We ran r2SCAN+rVV10 on barium samarium silver sulfide (BaSmAgS3) (space group Cmcm, No. 63) and found that its shortest Ag–S bond length is 2.51 Å, its shortest Sm–S bond length is 2.82 Å and its shortest Ba–S bond length is 3.10 Å.

When W2NiRhB2 (space group Pmn21) is calculated with r2SCAN, the magnetization M is 0.0 μB per atom.

When sodium iron oxide (Na4FeO3) (space group Cc, No. 9) is calculated with r2SCAN+U, the averaged Na self-IFC is 65 N/m, the averaged Fe self-IFC is 239 N/m and the averaged O self-IFC is 143 N/m.

When barium lanthanum nickel antimonide (BaLaNi2Sb2) (space group P-3m1, No. 164) is calculated with r2SCAN+rVV10, the Ba 5d partial density of states at the Fermi level per eV per Ba atom is 0.13, the La 5d partial density of states at the Fermi level per eV per La atom is 0.26, the La 4f partial density of states at the Fermi level per eV per La atom is 0.047, the Ni 3d partial density of states at the Fermi level per eV per Ni atom is 0.53, the Sb 5s partial density of states at the Fermi level per eV per Sb atom is 0.009 and the Sb 5p partial density of states at the Fermi level per eV per Sb atom is 0.29.

We ran HSE06 on NbVS2Se2 (space group P-3m1, No. 164) and found that its calculated E_gap is 0.0 eV.

When a Nb(110) coating on Nb2C(01−11) is calculated with r2SCAN+rVV10, the ideal work of separation is 4.16 J/m2, the interfacial work of adhesion (bounded above by 2γ of the metal) is 4.16 J/m2, the contact angle θ is 47.4 degrees and the interfacial spacing d is 2.23 Å.

We ran r2SCAN on Rb2ZnO2 (space group P21/c) and found that its elastic stiffness constant C11 is 46.4 GPa, its elastic stiffness constant C12 is 21.0 GPa, its elastic stiffness constant C13 is 27.2 GPa, its elastic stiffness constant C22 is 51.1 GPa, its elastic stiffness constant C23 is 26.8 GPa and its elastic stiffness constant C33 is 44.1 GPa.

When Ni4TiGeO8 (space group F-43m) is calculated with r2SCAN, the D_calc is 5.67 g/cm^3, the decomposition energy (negative if stable) is 0 meV/atom and the E_coh is 5.37 eV/atom.

When Sr3Fe2NbO9 (space group P-3m1) is calculated with r2SCAN+U, the elastic stiffness constant C11 is 294 GPa, the elastic stiffness constant C12 is 114 GPa, the elastic stiffness constant C13 is 100 GPa, the elastic stiffness constant C33 is 306 GPa, the elastic stiffness constant C44 is 83.0 GPa and the elastic stiffness constant C14 is 16.7 GPa.

When Ca5Ge3H (space group I4/mcm) is calculated with r2SCAN, the averaged Ca self-IFC is 64 N/m, the averaged Ge self-IFC is 75 N/m and the averaged H self-IFC is 42 N/m.

Measurements on As2O3 (monoclinic, P21/c) find a band gap of 4.0 eV. Measurements on As2O3 (phase not stated) find a band gap of 4.0 eV (approximate value). We ran HSE06 on arsenic trioxide (space group P21, No. 4) and found that its calculated lowest direct bandgap is 4.75 eV and its calculated fundamental gap including spin–orbit effects is 4.59 eV.

Experiment gives undoped ZnSnO3 (R3c) a band gap of 3.4 eV. When the point defect Na_{Sn} in LiNbO3-type zinc metastannate (1 in 8) is calculated with r2SCAN, the calculated largest spacing between adjacent energy levels near the Fermi level is 1.847 eV and the calculated ε(lowest unoccupied) − ε(highest occupied) is 0.000 eV.

We ran r2SCAN on SrCoPH (space group P4/nmm, No. 129) and found that its Sr-site Vzz is -1.42 ×10²¹ V/m², its EFG asymmetry (Sr) is 0.00, its absolute value of eQV_zz/h at the strontium nucleus is 10.5 MHz, its highest Sr NQR frequency is 1.75 MHz, its Co-site Vzz is -2.86 ×10²¹ V/m² and its EFG asymmetry (Co) is 0.00.

When Ca2Co(BO3)2 (space group C2/m, No. 12) is calculated with r2SCAN+U, the energy separation to the next valence band of the same spin is 0.05 eV.

In the lab, TaAl3 (I4/mmm) shows a band gap of 0 eV (metallic, no gap). We ran LDA on D022 tantalum trialuminide and found that its calculated E_gap is 0.0 eV.

When intermetallic MgNb2Rh3 (space group P4/mmm, No. 123) is calculated with HISS, the calculated E_gap is 0.0 eV.

We ran r2SCAN on Hf2BN (space group Cmcm, No. 63) and found that its elastic stiffness constant C11 is 411 GPa, its elastic stiffness constant C12 is 172 GPa, its elastic stiffness constant C13 is 121 GPa, its elastic stiffness constant C22 is 343 GPa, its elastic stiffness constant C23 is 145 GPa and its elastic stiffness constant C33 is 456 GPa.

We ran RPBE on a (130) slab of zinc scandium sulfide (ZnSc6S4) (space group Cmcm, No. 63) and found that its DFT-RPBE adsorption energy E_ads of N is -2.30 eV.

We ran LDA on ScAl2BP4 (space group Imm2, No. 44) (on the lattice of GaAl2BP4) and found that its D(E) averaged from about 0.2 eV below to about 0.2 eV above EF is 0.314 states/eV per atom.

When cesium iron tin chloride (CsFe2SnCl8) (space group C2/m, No. 12) is calculated with r2SCAN+U+rVV10, the g(EF) is 0.67 per eV per atom.

When intermetallic Ba4Au3 (10-11) (space group R-3m, No. 166) (9.4 Å film) is calculated with r2SCAN+rVV10, the work function φ is 2.6 eV.

When calcium chromium zirconium oxide (Ca2CrZrO6) (space group P21/c, No. 14) is calculated with r2SCAN+U, the volume per atom is 12 Å³/atom.

When Ba2In2O5 (space group Pmm2) is calculated with r2SCAN, the me* along a is 0.27 m₀, the b-axis electron effective mass is 0.28 m₀ and the effective electron mass in the c direction is 0.32 m₀.

We ran r2SCAN on Ca3ZnON2 (space group P4/mmm, No. 123) and found that its 3d orbital population per Zn atom (occupied states) is 9.9, its zinc 3d band centre (filled states only, valence band top at zero) is -7.26 eV, its 2p orbital population per O atom (occupied states) is 5.4, its oxygen 2p band centre (filled states only, valence band top at zero) is -3.30 eV, its 2p orbital population per N atom (occupied states) is 4.8 and its nitrogen 2p band centre (filled states only, valence band top at zero) is -1.89 eV.